Simulation summary

With DFT (PBEsol), we obtain for SrCo₂Ga₂ (space group Fddd) a cell volume of 708.4 Å³ and a number of formula units Z of 8.